Computed values

## rhombohedral Y2Fe17 (R-3m)
phonons alone in PBEsol, with the spins held in order, at 300 K results
remark: relaxed again to a volume 10% smaller than its try's
electron MFP for e-ph scattering ℓ_e-ph(300 K): 1.4 nm
ρ_ph(300 K): 161.27 uOhm cm